First-principles data

r²SCAN gives La2Zn2O5 in Pnma a volume of the conventional unit cell of 500.0 Å³ and a number of atoms in the cell of 36.
PBEsol predicts that TiSO5 in Pnma has a unit cell volume of 384.6 Å³ and a number of formula units Z of 4.
PBEsol predicts that Nb5Cu2 in I4/mmm has a unit cell volume of 223.6 Å³, a number of atoms in the cell of 14 and a volume per atom of 15.97 Å³.
MACE-MPA-0+D3(BJ) (machine-learned potential) gives In2AlGaN4 in Pm a volume of the unit cell of 104.5 Å³ and a number of atoms in the cell of 8.